When V2TaN3 (No. 155) is calculated with SCAN, the density of states within about 0.2 eV of the Fermi level is 0.081 states/eV per atom.

When GaZn2Ti9 (No. 123) is calculated with r²SCAN, the states at the Fermi level per eV per atom of its element (Ti 3d) is 1.00, the states at the Fermi level per eV per atom of its element (Zn 3d) is 0.019, the states at the Fermi level per eV per atom of its element (Ga 4s) is 0.007 and the states at the Fermi level per eV per atom of its element (Ga 4p) is 0.094.

When ordered RuGa0.25Al0.75 (No. 47) is calculated with r²SCAN, the field gradient Vzz (Ga) is 0.87 ×10²¹ V/m², the field gradient's asymmetry (Ga) is 0.30, the quadrupole coupling size (Ga) is 3.58 MHz and the highest NQR line (Ga) is 1.82 MHz.

We ran r2SCAN+rVV10 on PaMg2K3Se6 (No. 12) and found that its band centre from the valence band top (filled shells, Se 4p) is -1.35 eV.